Calculated properties

| crystal | space group | system | theory | remark | result |
|---|---|---|---|---|---|
| Mg-Au compound MgAu4 | #87 | - | DFT-r2SCAN | - | permittivity at 633 nm (ε1) -15; permittivity at 633 nm (ε2) 8.0 |
| monoclinic Cu6Sn5(100) on top of SnSe(111) [Cmcm] | - | - | r2SCAN+rVV10 | this method failed a lab check: work of separation | work of separation 0.83 J/m² |
| barium zinc fluoride Ba2ZnF6 | #64 | - | DFT-r2SCAN | - | electron density of states mass 0.62 m_e; effective density of conduction states at 300 K 1.2e+19 per cm³; distance to the next conduction band 1.19 eV; hole mass 5.8 m_e; hole density of states mass 9.4 m_e; effective density of valence states at 300 K 7.2e+20 per cm³ |
| Ga2Si2O7 | #12 | - | DFT-r2SCAN | - | volume 10.4 Å³/atom |
| Sc-Ti-Pd-In compound ScTi2Pd2In3 | #38 | - | DFT-r2SCAN | - | mean Bader basin volume (Sc) 11.1 Å³; mean Bader basin volume (Ti) 11.8 Å³; mean Bader basin volume (Pd) 22.3 Å³; mean Bader basin volume (In) 23.7 Å³ |
| lithium magnesium mercury iodide Li2MgHgI6 | #146 | - | r2SCAN+rVV10 | - | field gradient Vzz (Mg) 0.52 ×10²¹ V/m²; field gradient's asymmetry (Mg) 0.00; quadrupole coupling size (Mg) 2.51 MHz; highest NQR line (Mg) 0.753 MHz |
| NdMoO4Br | #2 | N_O defect, site 2i at 0.19 0.43 0.7 | DD-RSH-CAM | further charges may be stable; 4f levels left out | transition level above valence band (+1/0) 0.68 eV; transition level below conduction band (+1/0) 3.63 eV; transition level above valence band (0/-1) 1.13 eV; transition level below conduction band (0/-1) 3.17 eV |
| gallium nitride | - | S_N–Li_Ga | DFT-HSE06 | - | transition level above valence band (+1/0) 0.35 eV; transition level below conduction band (+1/0) 2.85 eV; transition level above valence band (0/-1) 0.79 eV; transition level below conduction band (0/-1) 2.41 eV |